Calculated properties

Pd9Mg2Zn [P-3m1] was studied in r2SCAN meta-GGA, where its cell volume V equals 179.5 Å³ and its number of atoms in the cell equals 12. AcMg3P3 [P63/mmc] was studied in r2SCAN meta-GGA, where its unit cell volume equals 343.7 Å³ and its number of formula units Z equals 2. Ta4Fe4Bi3Sb [P-43m] was studied in rSCAN, where its conventional cell volume equals 216.7 Å³ and its number of formula units Z equals 1. Within r2SCAN meta-GGA, LaMgGa2Al [I-4m2] is found to have a volume of the conventional unit cell (Z = 2) of 213.9 Å³ and a volume per atom of 21.39 Å³. Within r2SCAN meta-GGA, Na2Ti2As2O [I4/mmm] is found to have a cell volume (Z = 2) of 251.6 Å³ and a volume per atom of 17.97 Å³. Within MACE-MPA-0 (machine-learned potential), W2Ag [P-3m1] is found to have a conventional cell volume (3 atoms) of 49.46 Å³ and a volume per atom of 16.49 Å³. Within DFT (PBEsol), fluorite-type nickel disilicide is found to have a cell volume (12 atoms) of 157.0 Å³. BeZn3Te4 [P-43m] was studied in SevenNet-0+D3(BJ) (machine-learned potential), where its unit cell volume equals 212.0 Å³, its number of formula units Z equals 1 and its volume per atom equals 26.50 Å³. Within HSE06 hybrid DFT, Mg2ScSbO6 [R3] is found to have a unit-cell volume (hexagonal axes, 30 atoms) of 327.9 Å³. cubic inverse perovskite Sr3SiO was studied in HISS+SOC, where its unit cell volume equals 126.3 Å³, its number of atoms in the cell equals 5 and its volume per atom equals 25.26 Å³. TaGa2Al [I-4m2] was studied in SCAN+rVV10, where its unit-cell volume equals 122.1 Å³ and its number of formula units Z equals 2. Mn3Zn2Al [Cmmm] was studied in r2SCAN meta-GGA, where its volume of the unit cell equals 165.0 Å³ and its number of formula units Z equals 2. Sc4Ge3Se [Cmcm] was studied in r2SCAN meta-GGA, where its cell volume V (Z = 4) equals 620.8 Å³ and its volume per atom equals 19.40 Å³. rock-salt stannous telluride was studied in PET-OMAD-S (machine-learned potential), where its cell volume V equals 247.7 Å³, its number of atoms in the cell equals 8 and its volume per atom equals 30.97 Å³. Within PET-OMAD-S (machine-learned potential), HfSnS4 [Imma] is found to have a cell volume of 544.0 Å³ and a number of atoms in the cell of 24. Y4Ag4Se3STe4 [Pm] was studied in HSE06 hybrid DFT, where its volume of the conventional unit cell (16 atoms) equals 430.4 Å³ and its volume per atom equals 26.90 Å³. NaLiGeF6 [P312] was studied in r²SCAN+D3(BJ)-ATM, where its cell volume (Z = 1) equals 104.8 Å³. Within r²SCAN+rVV10, RbMnUSe3 [Cmcm] is found to have a unit-cell volume of 696.7 Å³, a number of atoms in the cell of 24 and a volume per atom of 29.03 Å³. Mn2GaSi [P-31m] was studied in r2SCAN meta-GGA, where its volume of the conventional unit cell equals 668.2 Å³, its number of atoms in the cell equals 48 and its volume per atom equals 13.92 Å³. SrCaRuH6 [F-43m] was studied in PET-MAD-S 1.6+D3(BJ) (machine-learned potential), where its unit cell volume (Z = 4) equals 396.2 Å³. NbMo [Pm-3m] was studied in DFT (PBEsol), where its cell volume V (Z = 1) equals 32.51 Å³ and its volume per atom equals 16.26 Å³. Within r2SCAN meta-GGA, Zr3TaW8 [P3m1] is found to have a conventional cell volume (Z = 1) of 218.5 Å³ and a volume per atom of 18.21 Å³. Within BLYP, tin hexaselenohypodiphosphate [P21/c] (remark: it relaxed far from the starting structure) is found to have a unit-cell volume (20 atoms) of 641.0 Å³. Within DFT (PBEsol), NaLiRaSnSe4 [I-4] is found to have a volume of the unit cell (Z = 2) of 455.3 Å³. Within r2SCAN meta-GGA, Y3TiBi5 [P63/mcm] is found to have a unit cell volume of 494.3 Å³, a number of formula units Z of 2 and a volume per atom of 27.46 Å³. CoIr2S5 [P63/mmc] was studied in r²SCAN+rVV10, where its cell volume V equals 260.0 Å³ and its number of atoms in the cell equals 16. Within r2SCAN meta-GGA, NdPmAl2O6 [Imm2] is found to have a conventional cell volume of 211.0 Å³ and a number of atoms in the cell of 20. Sn2PtS6 [C2/m] was studied in SevenNet-l3i5+D3(BJ) (machine-learned potential), where its unit cell volume (Z = 2) equals 372.8 Å³. TiP-type HfAs [P63/mmc] was studied in r2SCAN meta-GGA, where its conventional cell volume equals 158.1 Å³, its number of atoms in the cell equals 8 and its volume per atom equals 19.76 Å³. Within HISS, LaRuSi3 [Fmm2] is found to have a cell volume V of 354.8 Å³ and a number of atoms in the cell of 20. Within r²SCAN+D3(BJ), InBi [P4/nmm] is found to have a unit cell volume of 122.0 Å³ and a number of atoms in the cell of 4. AgTaCl6 [R-3] was studied in r2SCAN meta-GGA, where its volume of the unit cell (hexagonal axes) equals 603.2 Å³, its number of formula units Z equals 3 and its volume per atom equals 25.13 Å³.